Computed values

| formula | space group | method | result |
|---|---|---|---|
| Ca1 Ge2 Pd2 | I4/mmm, No. 139 | r2SCAN meta-GGA | states at the Fermi level per eV per atom of its element (Ca 3d) 0.41; states at the Fermi level per eV per atom of its element (Pd 4d) 0.36; states at the Fermi level per eV per atom of its element (Ge 4s) 0.050; states at the Fermi level per eV per atom of its element (Ge 4p) 0.52 |
| As6 Co1 Ir1 | C2/m, No. 12 | r2SCAN meta-GGA | states at the Fermi level per eV per atom of its element (Co 3d) 0.008; states at the Fermi level per eV per atom of its element (Ir 5d) 0.001; states at the Fermi level per eV per atom of its element (As 4s) 0.001; states at the Fermi level per eV per atom of its element (As 4p) 0.001 |
| Au1 Mg1 Pd1 Pt1 | Pmmm, No. 47 | r2SCAN meta-GGA | states at the Fermi level per eV per atom of its element (Pd 4d) 0.43; states at the Fermi level per eV per atom of its element (Pt 5d) 0.64; states at the Fermi level per eV per atom of its element (Au 5d) 0.19 |
| Mn1 Pd6 Sb2 | C2/m, No. 12 | r2SCAN meta-GGA | states at the Fermi level per eV per atom of its element (Mn 3d) 0.19; states at the Fermi level per eV per atom of its element (Pd 4d) 0.29; states at the Fermi level per eV per atom of its element (Sb 5s) 0.11; states at the Fermi level per eV per atom of its element (Sb 5p) 0.44 |